With HSE06 + SOC, we obtain for conduction-band electrons in triclinic HfTiO4 (space group P1, No. 1) (remark: The electrons are so heavy that they may hop rather than move in bands, which the calculation assumes) a S at carrier concentration 1e+18 cm⁻³ and T = 300 K of -718 μV K⁻¹, a S at carrier concentration 1e+19 cm⁻³ and T = 300 K of -520 μV K⁻¹, a S at carrier concentration 1e+20 cm⁻³ and T = 300 K of -321 μV K⁻¹ and a S at carrier concentration 1e+21 cm⁻³ and T = 300 K of -120 μV K⁻¹.
Calculations on tetragonal BaMg2AgIn (space group I4mm, No. 107) with DFT-r2SCAN yield a cell volume per atom of 28.4 Å^3/atom.